Mn₅NiRh₄ (P4/mmm)
functional: r2SCAN
unit cell volume (10 atoms): 135.9 Å³

Ni₂Si₃ (P4̄c2)
functional: PBEsol
unit cell volume (20 atoms): 249.4 Å³
volume per atom: 12.47 Å³